Nb₆AlSb (Pm-3, cubic)
functional: r²SCAN
net magnetization: 0.16 μB/atom

RbMgAgTe₂ (I-4m2, tetragonal)
functional: GGA-PBEsol
C33: 35.39 GPa
C44: 8.10 GPa
Poisson's ratio (Hill): 0.296
polycrystalline longitudinal sound velocity: 2.718 km/s
speed of sound (shear waves, polycrystal): 1.462 km/s
ΘD (elastic): 155.0 K

FeNi4Cu2 (C2/m)
functional: r²SCAN
ρλ product along the least favorable axis: 10.0 ×10⁻¹⁶ Ω m²
transport spin polarisation: 70 %

Co2Pt2Ni3 (C2/m)
functional: BEEF-vdW
remark: doubtful: it includes the strain energy of another functional's geometry
E_form: -0.04 eV atom⁻¹